At the r²SCAN level, Li2ZrN2 (P-3m1) shows a volume of 10.1 Å³/atom.
At the r²SCAN+U level, MgMn2SeF4 (P-4m2) shows a volume of 16.6 Å³/atom.